Computed values

r2SCAN gives ScWN₃ (R3c) a highest polar longitudinal frequency of 866 cm-1.
r2SCAN+U and HSE06 predicts that Cs₂NaMnF₆ (C2/m) has a highest polar longitudinal frequency of 592 cm-1.
r2SCAN gives Lu₂TiO₅ (Pnma) a highest polar longitudinal frequency of 806 cm-1.
r2SCAN and PBEsol+U predicts that BiRuO₄ (Cmcm) has a highest polar longitudinal frequency of 840 cm-1.
r2SCAN gives Rb2SiP4O13 (P-1) a highest polar longitudinal frequency of 1339 cm-1.
r2SCAN predicts that SrGeF₆ (R-3) has a highest polar longitudinal frequency of 669 cm-1.
r2SCAN and r2SCAN+rVV10 gives Cs₂HgSe₂ (Pbam) a highest polar longitudinal frequency of 272 cm-1.
r2SCAN gives Li₆Si₂O₇ (P-42₁m) a highest polar longitudinal frequency of 1073 cm-1.